{"compound": "LaTaO4", "space_group": "Cmc21", "method": "DFT (r2SCAN)", "density [g/cm³]": 7.76, "energy above competing phases [meV/atom]": -52, "cohesive energy [eV/atom]": 7.39}
{"compound": "KNaMoO4", "space_group": "P3", "method": "DFT (r2SCAN)", "density [g/cm³]": 3.23, "energy above competing phases [meV/atom]": 19, "cohesive energy [eV/atom]": 4.95}
{"compound": "LiB3", "space_group": "P6/mmm", "method": "DFT (r2SCAN)", "density [g/cm³]": 1.57, "energy above competing phases [meV/atom]": 41, "cohesive energy [eV/atom]": 5.27}
{"compound": "K2TeS2", "space_group": "Imm2", "method": "DFT (r2SCAN)", "density [g/cm³]": 3.02, "energy above competing phases [meV/atom]": 31, "cohesive energy [eV/atom]": 2.92}